formula; symmetry; case; theory; remark; result
CHKN2(001) surface; No. 19; H termination above CNH, from the bulk band edges; HSE06; -; surface electron affinity 0.2 eV
NiLaSb(100) surface; No. 216; Ni termination above LaSb, from the bulk band edges; r²SCAN; -; surface electron affinity 3.4 eV
C6H8KN5O2(100) surface; No. 15; H termination above H and H, from the bulk band edges; r2SCAN+rVV10; -; surface electron affinity 2.0 eV
ordered PbS0.5Se0.5; -; two-dimensional structure; WC; doubtful; electron affinity 3.0 eV
ZnH2Se2O8(001) surface; No. 14; O termination above H, O (out of SeO), Se (out of SeO), O and O, from the bulk band edges; HSE06; -; surface electron affinity 4.4 eV
GeSe2(010) surface; No. 43; Ge termination above Se, from the bulk band edges; r2SCAN+rVV10; -; surface electron affinity 4.0 eV
Cd3Se2S; Cc; (010) surface, ending in Cd2SeS over Cd2Se2, from the bulk band edges; r2SCAN+rVV10; -; surface electron affinity 4.9 eV
Hf3TiS5Se3; -; sheet; HISS; -; electron affinity 5.2 eV
SrBiO2Br; Cmcm; (101) surface, ending in SrBiO2Br over SrBiO2Br, from the bulk band edges; HSE06; -; surface electron affinity 1.3 eV
SrP7(001) surface; No. 14; P termination above P, P, P, P and P, from the bulk band edges; r²SCAN; -; surface electron affinity 4.2 eV
NiSi64(111) surface; No. 215; Ni termination above 16 Si, from the bulk band edges; r²SCAN; -; surface electron affinity 4.6 eV
AgBS2(001) surface; No. 15; 6.9 Å thick; HSE06; -; surface electron affinity 3.3 eV
TaNaOCl4; -; neutral missing Ta atom (VTa) in a sheet, calculated in a cell of 28 atoms; r²SCAN; -; electron affinity 7.6 eV
Ag3InP2O8(112) surface; No. 12; O termination above O, O and O, from the bulk band edges; r²SCAN; -; surface electron affinity 4.3 eV
RbGaCr2O8; C2/m; (100) surface, ending in O over O, from the bulk band edges; r²SCAN; -; surface electron affinity 6.0 eV
AlGaAg2Te4(101) surface; No. 82; Ag termination above Te, Ag, Te and Al, from the bulk band edges; HSE06; -; surface electron affinity 3.8 eV
LiNaSeO4(100) surface; No. 82; 5.3 Å thick; TASK; -; surface electron affinity 0.5 eV
KGeON(010) surface; No. 29; K termination above O, from the bulk band edges; r²SCAN; -; surface electron affinity -0.3 eV
ordered Mg0.25Zn0.75F2(010) surface; No. 8; MgZn3F8 termination above MgZn3F8, from the bulk band edges; HSE06; -; surface electron affinity 2.8 eV
Ga2MgSiN4(110) surface; No. 121; MgSiN2 termination above N, from the bulk band edges; r²SCAN; -; surface electron affinity 2.3 eV
Cr2FeSe4(100) surface; No. 12; Cr termination above Se, from the bulk band edges; r²SCAN; -; surface electron affinity 5.6 eV
K2SnCl4·H2O; Pnma; (001) surface, ending in 2 Cl over 2 K, from the bulk band edges; r²SCAN; -; surface electron affinity 2.0 eV
Ga3In2As3Sb2(010) surface; No. 8; 6.4 Å thick; PBEsol; -; surface electron affinity 4.6 eV
AgGaTeS; Cc; (010) surface, ending in GaS over Te, from the bulk band edges; r2SCAN+rVV10; -; surface electron affinity 4.4 eV